{"formula": "Cr2Ru3Rh4", "sg": "P-1", "xc": "r2SCAN", "mean Bader basin volume (Cr) [Å³]": 9.8, "mean Bader basin volume (Ru) [Å³]": 14.5, "mean Bader basin volume (Rh) [Å³]": 14.5}
{"formula": "C20H12N2O4Pb", "sg": "P-1, No. 2", "xc": "r2SCAN+rVV10", "mean Bader basin volume (N) [Å³]": 14.2, "mean Bader basin volume (H) [Å³]": 6.5, "mean Bader basin volume (Pb) [Å³]": 24.7, "mean Bader basin volume (C) [Å³]": 10.1, "mean Bader basin volume (O) [Å³]": 16.6}
{"formula": "Sc3TaRh4", "sg": "P4/mmm, No. 123", "xc": "r2SCAN", "mean Bader basin volume (Sc) [Å³]": 10.2, "mean Bader basin volume (Ta) [Å³]": 13.8, "mean Bader basin volume (Rh) [Å³]": 21.8}
{"formula": "Ca2Ni4ZnP3", "sg": "P-4m2, No. 115", "xc": "r2SCAN", "mean Bader basin volume (Ca) [Å³]": 12.2, "mean Bader basin volume (Ni) [Å³]": 13.1, "mean Bader basin volume (Zn) [Å³]": 13.2, "mean Bader basin volume (P) [Å³]": 18.3}
{"formula": "MgNi2Ge2", "sg": "I4/mmm, No. 139", "xc": "r2SCAN", "mean Bader basin volume (Mg) [Å³]": 6.5, "mean Bader basin volume (Ni) [Å³]": 14.4, "mean Bader basin volume (Ge) [Å³]": 20.1}
{"formula": "Pd2AuIn", "sg": "Pmma", "xc": "r2SCAN", "mean Bader basin volume (Pd) [Å³]": 16.7, "mean Bader basin volume (Au) [Å³]": 18.3, "mean Bader basin volume (In) [Å³]": 15.2}
{"formula": "Ca5Pa3N8", "sg": "R-3m, No. 166", "xc": "r2SCAN", "mean Bader basin volume (Ca) [Å³]": 12.5, "mean Bader basin volume (Pa) [Å³]": 17.1, "mean Bader basin volume (N) [Å³]": 16.4}
{"formula": "AcCuUS5", "sg": "C2/c, No. 15", "xc": "r2SCAN+rVV10", "mean Bader basin volume (Cu) [Å³]": 13.7, "mean Bader basin volume (Ac) [Å³]": 25.2, "mean Bader basin volume (U) [Å³]": 17.5, "mean Bader basin volume (S) [Å³]": 27.4}
{"formula": "Ba2PmPaS6", "sg": "P2_1/c, No. 14", "xc": "r2SCAN+rVV10", "mean Bader basin volume (Ba) [Å³]": 27.4, "mean Bader basin volume (Pm) [Å³]": 18.1, "mean Bader basin volume (Pa) [Å³]": 18.4, "mean Bader basin volume (S) [Å³]": 31.9}
{"formula": "Dy3FeO6", "sg": "Cmc2_1, No. 36", "xc": "r2SCAN+U", "mean Bader basin volume (Dy) [Å³]": 13.3, "mean Bader basin volume (Fe) [Å³]": 10.0, "mean Bader basin volume (O) [Å³]": 13.8}
{"formula": "CaScGa2", "sg": "Amm2, No. 38", "xc": "r2SCAN", "mean Bader basin volume (Ca) [Å³]": 14.5, "mean Bader basin volume (Sc) [Å³]": 14.6, "mean Bader basin volume (Ga) [Å³]": 31.1}
{"formula": "Tl4OTe", "sg": "P2_1/m, No. 11", "xc": "r2SCAN+rVV10", "mean Bader basin volume (Tl) [Å³]": 31.4, "mean Bader basin volume (O) [Å³]": 14.9, "mean Bader basin volume (Te) [Å³]": 40.6}